YNiSi [P-6m2] by r2SCAN -> dNN(Ni–Si) 2.27 Å, dNN(Y–Ni) 3.05 Å
niobium dioxide [P2/c] by r2SCAN + spin-orbit coupling (remark: The undoped crystal's own electrons and holes change the coefficient by 10 μV/K or more up to 10²¹ per cm³ at 300 K, up to 10²¹ at 600 K and up to 10²¹ at 900 K, and the second set's often at heavier doping and lower temperature too. Those values, of which some even have their sign reversed, hang on the overlap, and on giving electrons and holes the same relaxation time. r2SCAN can close a real gap) -> undoped electrical conductivity over relaxation time along the best-conducting direction at 300 K 75 ×10¹⁸ per Ω m s, undoped electrical conductivity over relaxation time along the best-conducting direction at 600 K 83 ×10¹⁸ per Ω m s, undoped electrical conductivity over relaxation time along the best-conducting direction at 900 K 92 ×10¹⁸ per Ω m s, undoped conductivity-to-relaxation-time ratio in the second most conductive principal direction at 300 K 38 ×10¹⁸ per Ω m s, undoped conductivity-to-relaxation-time ratio in the second most conductive principal direction at 600 K 42 ×10¹⁸ per Ω m s, undoped conductivity-to-relaxation-time ratio in the second most conductive principal direction at 900 K 48 ×10¹⁸ per Ω m s
Rb5Cu5O12 [C2/m] by r2SCAN+U -> cell volume per atom 21.9 Å³ per atom
SnSm2S5 [Pbam] by r2SCAN -> Fröhlich coupling constant α for electrons 0.568, polaron binding energy for electrons 19 meV, electron effective mass including polaronic renormalisation 0.23 m_0, dimensionless Fröhlich hole–phonon coupling constant 1.16, binding energy E_pol of a hole polaron 39 meV, hole polaron effective mass 1.1 m_0
AlInMgTe4 [I-4], -2% uniaxial strain along [100] by r2SCAN -> theoretical bandgap 1.75 eV
La2Br4ICl [Amm2], +2.4% shear strain between [010] and [100] by r2SCAN -> lowest optical-branch frequency at the BZ center (negative for an imaginary mode) 49.29 cm-1, ε∞ (isotropic average) 3.943, directionally averaged long-wavelength refractive index 1.986
a-Te0.47Se0.27Sb0.18As0.08 by r2SCAN+rVV10 (remark: a learned potential made the glass; this method failed its lab check; its conductivities tend to be low) -> thermal conductivity at 300 K from Allen-Feldman theory 0.144 W m⁻¹ K⁻¹, Dth at 300 K 0.119 mm²/s
Ir4Yb3Ge13 [Pm-3n] by r2SCAN -> dNN(Ir–Ge) 2.49 Å, shortest Ge–Ge bond length 2.56 Å, dNN(Yb–Ge) 3.14 Å
Pt2Sc2Ge3 [Cmcm] by r2SCAN -> perceptual lightness L* 75, color coordinate a* 2, CIELAB b* 0.00, metric chroma C*ab 2
MoVF6 [Fm-3m] by HSE06 -> theoretical bandgap 2.32 eV
W(110) on BeO(10−10) (wurtzite structure) by r2SCAN+rVV10 with HSE06 band edges -> n-type Schottky barrier height 5.24 eV
MgBaTe2 [Pnma], V_{Mg} center, in the growth that favours it most by r2SCAN+rVV10 with HSE06 band edges -> formation energy ΔEf with the Fermi level at the center of the bandgap -0.03 eV
tetragonal HfH2 (101)/tetragonal TeO2 (101) interface by r2SCAN+rVV10 (remark: this method failed a lab check: work of separation) -> work of separation W_sep 3.70 J m⁻²
α-tungsten monoboride [I41/amd], dilute O_{B} center by r2SCAN (remark: with a chemical potential of -0.72 eV for the replaced atom) -> E_sol relative to the pure solute element 0.29 eV
Au7Y3Ge4 [C2/m] by r2SCAN -> cell volume per atom 19.5 Å³ per atom
Hf7ZrO16 [P-1], Hf vacancy, site 2i at 0.33 0.09 0.97, in the growth that favours it most by r2SCAN with HSE06 band edges -> formation energy ΔEf with the Fermi level at the center of the bandgap 2.68 eV